DFT results

compound; symmetry; system; theory; remark; result
Rh(NO2)3; R-3, rhombohedral; -; the RPA on formation and cohesion (on r²SCAN's orbitals); -; "cohesive energy by the RPA 3.63 eV per atom; formation energy by the RPA -0.16 eV per atom"
C14H8Ag2N8; P-1, triclinic; -; r²SCAN+rVV10; without LO-TO splitting; highest zone-center phonon 3215 cm-1
Zr3VFe4; P4/mmm, tetragonal; -; r2SCAN; -; "electrons per atom (filled shells, Zr 4d) 3.2; band centre from the Fermi level (filled shells, Zr 4d) -2.13 eV; electrons per atom (filled shells, V 3d) 3.9; band centre from the Fermi level (filled shells, V 3d) -2.13 eV; electrons per atom (filled shells, Fe 3d) 6.8; band centre from the Fermi level (filled shells, Fe 3d) -2.14 eV"
Mg9In2Al; P4/mmm, tetragonal; -; r2SCAN; -; "interband ε2 (0.5 eV) 68; interband ε2 (0.75 eV) 25; interband ε2 (1 eV) 61; interband ε2 (1.25 eV) 65; interband ε2 (1.5 eV) 28; interband ε2 (2 eV) 16"
Hf2Ni3Al5; Cmc2_1, orthorhombic; -; r2SCAN; -; "plasma frequency 3.26 eV; rms Fermi velocity 4.04 ×10⁵ m/s; resistivity times mean free path 19.6 ×10⁻¹⁶ Ω m²; lowest plasma frequency 1.52 eV; highest plasma frequency 4.81 eV; resistivity times mean free path along best axis 9.49 ×10⁻¹⁶ Ω m²"
UVC2; Pnma; -; r2SCAN; metallic, and in good metals electrons carry most of the heat; "bulk over shear modulus 1.77; longitudinal sound speed 6.30 km/s; transverse sound speed 3.58 km/s; mean sound speed 3.98 km/s; Debye temperature 519 K; minimum lattice thermal conductivity 1.4 W/(m K)"
amorphous Si62Ba38 oxide; -; -; r²SCAN+rVV10; a learned potential made the glass; "density 3.837 g/cm³; Young's modulus 60.418 GPa; mean coordination of the cations 5.405; mean bond length 2.267 Å; formation energy -3.150 eV/atom"
SrPtIn3; I4mm, tetragonal; -; r2SCAN; -; "permittivity at 633 nm (ε1) -12; permittivity at 633 nm (ε2) 13"
NiRuZnGe; Pmmm, orthorhombic; -; r2SCAN; -; "field gradient Vzz (Ni) -3.16 ×10²¹ V/m²; field gradient's asymmetry (Ni) 0.39; quadrupole coupling size (Ni) 12.4 MHz; highest NQR line (Ni) 6.35 MHz; field gradient Vzz (Ru) -5.23 ×10²¹ V/m²; field gradient's asymmetry (Ru) 0.50"
MnIr4; I4/m, tetragonal; -; r2SCAN; -; formation energy -0.19 eV/atom
HfZrO; P21/c; (302) surface; r2SCAN; -; work function 3.18 eV
BaAlGaB2O7; R3, rhombohedral; -; r2SCAN; -; formation energy -2.79 eV/atom
La2CoGaO6; R-3, rhombohedral; -; r²SCAN+U; -; "vibrational free energy (50 K) 61 meV/atom; vibrational free energy (100 K) 60 meV/atom; vibrational free energy (200 K) 50 meV/atom; vibrational free energy (298 K) 32 meV/atom; vibrational free energy (600 K) -58 meV/atom; vibrational free energy (1000 K) -235 meV/atom"
RbLiNpSe3; Cmcm, orthorhombic; -; r²SCAN+rVV10; -; "energy above hull 0.0 meV/atom; cohesive energy 4.18 eV/atom; density 5.61 g/cm³; formation energy with spin-orbit coupling -1.583 eV/atom"
Ca10AlTi8TaSi10O50; P-1; -; r2SCAN; -; "field gradient Vzz (Al) -2.99 ×10²¹ V/m²; field gradient's asymmetry (Al) 0.33; quadrupole coupling size (Al) 10.6 MHz; highest NQR line (Al) 3.11 MHz; field gradient Vzz (Ta) -54.6 ×10²¹ V/m²; field gradient's asymmetry (Ta) 0.23"
NbW8; I4/mmm, tetragonal; -; PBEsol; -; volume 15.9 Å³/atom
CuGa5S8; P-42m; at 600 K; r2SCAN; -; "lattice thermal conductivity (a) 4.8 W/(m K); lattice thermal conductivity (b) 4.8 W/(m K); lattice thermal conductivity (c) 3.4 W/(m K)"
β-rubidium silanide; -; -; LDA; -; bulk modulus 17 GPa
BaV6O11; Cmcm, orthorhombic; -; HSE06; -; "electronic permittivity 6.57; refractive index 2.56; birefringence 0.345; reflectance below the gap 0.192; electronic polarisability 30.4 Å³ per formula unit"
LaBiSe4; P4/nmm, tetragonal; -; r²SCAN+D4; -; magnetic moment 0.00 μB/atom
Li3IBr2; Imm2, orthorhombic; -; r²SCAN+SOC; -; "valence spin splitting 0.00 meV; conduction spin splitting 0.00 meV"
Ag9Li; P4/mmm; -; r2SCAN; -; "lattice constant a 2.877 Å; lattice constant c 20.57 Å; density 9.539 g/cm³; mean distance to the nearest neighbour 2.855 Å"
GdPS4; I41/acd; at 300 K; r2SCAN; -; "frequency below which heat is carried (50%) 30 cm-1; frequency below which heat is carried (90%) 60 cm-1"
Rb5LaMo4O16; P2/m, monoclinic; -; HSE06; -; "theoretical least direct gap 5.49 eV; theoretical band gap with spin-orbit coupling 5.41 eV"